Calculated properties

Calculations on Cl₆KUV [P-31c, trigonal] with r²SCAN+U+rVV10 yield a magnetisation of 0.26 T.